Computed values

* yttrium gallium garnet (Y$_3$Ga$_5$O$_{12}$): r2SCAN ⟨ε$_∞$⟩ 3.84 [measured: electronic permittivity 3.72 (garnet)]
* MoTlOI$_4$ (space group C2): r2SCAN (remark: not the ground state; doubtful: it includes the strain energy of another functional's geometry) formation enthalpy -0.9 eV atom⁻¹
* RbCaTaS$_4$ (space group P2$_1$/m): r2SCAN+rVV10 Ca NQCC (absolute value) 1.94 MHz, highest-frequency Ca NQR line 0.408 MHz, main component V$_{zz}$ of the EFG tensor at Ta -11.0 ×10²¹ V/m², η$_Q$(Ta) 0.75, Ta NQCC (absolute value) 845 MHz, highest-frequency Ta NQR line 170 MHz
* Ta$_2$O$_5$ glass, H on the O site (H$_{O}$), averaged over sites: HSE06 (remark: this method failed its lab check; a learned potential made the glass) (1+/0) charge transition level above the VBM 4.35 eV, (1+/0) charge transition level below the CBM 0.53 eV, (0/1-) charge transition level above the VBM 4.49 eV, (0/1-) charge transition level below the CBM 0.39 eV, (1+/1-) charge transition level above the VBM 4.42 eV, (1+/1-) charge transition level below the CBM 0.46 eV